- C5H6N2O4 [C2/c]: r2SCAN+rVV10 bulk over shear modulus 2.20, longitudinal sound speed 3.83 km/s, transverse sound speed 2.04 km/s, mean sound speed 2.28 km/s, Debye temperature 325 K, minimum lattice thermal conductivity 1.0 W/(m K)
- C22H20Mn2N4O12P2 [P-1]: r2SCAN+rVV10 electron density of states mass 14 m_e, effective density of conduction states at 300 K 1.2e+21 per cm³, distance to the next conduction band of its spin 0.08 eV, hole density of states mass 16 m_e, effective density of valence states at 300 K 1.6e+21 per cm³, distance to the next valence band of its spin 0.09 eV
- Ag2SeF6 [C2/m], hole carriers: HSE06+SOC highest power factor over relaxation time (300 K) 7.2 ×10¹⁰ W/(m K² s), highest power factor over relaxation time (600 K) 21 ×10¹⁰ W/(m K² s), highest power factor over relaxation time (900 K) 37 ×10¹⁰ W/(m K² s)
- ZrTi4S8 [R-3m]: r2SCAN mean Bader charge (Zr) 2.06 e, mean Bader charge (Ti) 1.75 e, mean Bader charge (S) -1.13 e
- calcium zirconium phosphate (CaZr4(PO4)6) [R-3], n-type conduction: r2SCAN+SOC (remark: The electrons are so heavy that they may hop rather than move in bands, which the calculation assumes) Seebeck coefficient at 300 K (doping 1e+18 per cm³) -740 μV/K, Seebeck coefficient at 300 K (doping 1e+19 per cm³) -542 μV/K, Seebeck coefficient at 300 K (doping 1e+20 per cm³) -342 μV/K, Seebeck coefficient at 300 K (doping 1e+21 per cm³) -130 μV/K
- YTaN2O [Fmmm]: MACE-MPA-0 (machine-learned potential) volume 12.6 Å³/atom
- Cu2MgSiS4 [I-42m]: r2SCAN rms displacement along one axis at 298 K (Cu) 0.122 Å, rms displacement along one axis at 298 K (Mg) 0.113 Å, rms displacement along one axis at 298 K (Si) 0.083 Å, rms displacement along one axis at 298 K (S) 0.093 Å
- Ag3SbO4 [P4_122]: HSE06 computed band gap 1.07 eV